{"formula": "ZrCu5Ga", "sg": "P4/mmm, no. 123", "xc": "r2SCAN+SOC", "electronic density of states near the Fermi level (within about 0.2 eV) [states/eV per atom]": 0.376}
{"formula": "Cs6Cr2O7", "sg": "P2_1/c, no. 14", "xc": "r2SCAN+U", "Cs phonon band center [cm^-1]": 67, "Cr phonon band center [cm^-1]": 332, "O phonon band center [cm^-1]": 337}
{"formula": "Sr2ZnAs2", "sg": "P3m1, no. 156", "xc": "PET-OMat-S (machine-learned potential)", "softest optical mode frequency at q = 0 (negative if unstable) [cm^-1]": 51.99}
{"formula": "Rb2CoBr2F2", "sg": "C2/m", "xc": "r2SCAN+U+rVV10", "formation energy per atom [eV per atom]": -2.10}
{"formula": "Be2CO4", "sg": "I-42d", "xc": "r²SCAN", "mass per unit volume [g/cm^3]": 3.24, "E_compound − E_competing phases [meV atom⁻¹]": 249, "cohesive energy [eV per atom]": 5.87}
{"formula": "Sr2CoWO6", "sg": "P21/c", "xc": "r2SCAN+U", "distance to the convex hull [meV atom⁻¹]": 0.0, "mass per unit volume [g/cm^3]": 6.83}
{"formula": "Ca4SnTe5", "sg": "I4/mmm, no. 139", "case": "at 4.5 GPa", "xc": "r²SCAN", "average volume per atom [Å³/atom]": 29.8}
{"formula": "Zr3CoIn", "sg": "C2/m, no. 12", "xc": "r²SCAN", "average volume per atom [Å³/atom]": 20.4}
{"formula": "KZn2(BO3)Br2", "sg": "R32", "case": "holes", "xc": "r2SCAN + SOC", "S (600 K, doping 1e+18 cm⁻³) [μV K⁻¹]": 739, "S (600 K, doping 1e+19 cm⁻³) [μV K⁻¹]": 540, "S (600 K, doping 1e+20 cm⁻³) [μV K⁻¹]": 342, "S (600 K, doping 1e+21 cm⁻³) [μV K⁻¹]": 147}
{"formula": "CsCuMgF6", "sg": "Imma, no. 74", "xc": "r²SCAN", "abs(CQ) for Cu [MHz]": 25.0, "Cu NQR frequency ν_NQR (highest line) [MHz]": 12.5, "Mg-site Vzz [×10²¹ V/m²]": -1.45, "asymmetry parameter η of the Mg EFG tensor": 0.11, "abs(CQ) for Mg [MHz]": 6.99, "Mg NQR frequency ν_NQR (highest line) [MHz]": 2.09}
{"formula": "Ba2CuZn2P3", "sg": "P63/mmc", "case": "at 300 K", "xc": "r²SCAN", "50% thermal conductivity accumulation frequency at 100 nm grain size [cm^-1]": 67, "90% thermal conductivity accumulation frequency at 100 nm grain size [cm^-1]": 109}
{"formula": "C12H15NO6", "sg": "P2_1, no. 4", "xc": "HSE06", "theoretical minimum direct band gap [eV]": 4.22, "theoretical Eg (with SOC) [eV]": 4.23}
{"formula": "CoTeI", "sg": "Pmmn, no. 59", "case": "+0.8% uniaxial strain along [100]", "xc": "HSE06", "theoretical energy gap [eV]": 0.00}
{"formula": "Be4Si2O7(OH)2", "sg": "Cmc21", "xc": "r²SCAN", "r.m.s. amplitude of vibration of silicon parallel to the a axis at 298 K [Å]": 0.061, "u_rms(Si) along b at 298 K [Å]": 0.059, "r.m.s. amplitude of thermal vibration of Si along the c-axis at T = 298 K [Å]": 0.056, "r.m.s. amplitude of vibration of oxygen parallel to the a axis at 298 K [Å]": 0.076, "u_rms(O) along b at 298 K [Å]": 0.077, "r.m.s. amplitude of thermal vibration of O along the c-axis at T = 298 K [Å]": 0.076}
{"formula": "Cu2WS5", "sg": "C2/m, no. 12", "xc": "PBEsol+DMFT", "largest screened d-shell local moment in the paramagnetic phase [Bohr magnetons]": 0.018, "largest unscreened (instantaneous) d-shell local moment [Bohr magnetons]": 0.359, "mass enhancement m*/m": 1.002}
{"formula": "Tl2Ce2PaS6", "sg": "C2/m, no. 12", "xc": "r2SCAN+rVV10", "Tl-site Vzz [×10²¹ V/m²]": -5.98, "asymmetry parameter η of the Tl EFG tensor": 0.02}